| compound | symmetry | method | remark | result |
|---|---|---|---|---|
| glassy 47.3TiO2·21.2Y2O3·31.5ZrO2 | - | r2SCAN+rVV10 | a learned potential made the glass | density 4.82 g/cm³ |
| Ti7ZrN8 | Fm-3m | r2SCAN meta-GGA | - | density 5.68 g/cm³; energy above competing phases 33 meV/atom; cohesive energy 6.71 eV/atom; states at Fermi level 0.43 per eV per atom |
| Co11Hf9 | I4/m | r2SCAN meta-GGA | - | density 12.72 g/cm³; mean distance to the nearest neighbour 2.577 Å; lattice constant a 9.481 Å; lattice constant c 6.548 Å; mean distance from the Co site to its first shell of neighbours 2.724 Å |
| melt-quenched amorphous Co42Fe27Ta18Ni13 | - | r2SCAN meta-GGA | a learned potential made the glass | density 10.7 g/cm³ |